Compound  Space group  Functional  Result
AlMoO6V  P4_2nm  HSE06 hybrid DFT  ε∞ 6.14; refractive index 2.48; birefringence magnitude 0.090; reflectance in the transparent region below the gap 0.180; electronic polarisability 13.5 Å³ per formula unit
AgBa6O2  C2/c  HSE06 hybrid DFT  calculated energy band gap 0.00 eV